Zr2CuZn3 in #25
functional: r2SCAN meta-GGA
main component Vzz of the EFG tensor at Cu: 5.70 ×10²¹ V/m²
electric field gradient asymmetry η at the copper nucleus: 0.05
size of the Cu NMR quadrupolar coupling CQ: 30.3 MHz
highest NQR transition frequency for Cu: 15.2 MHz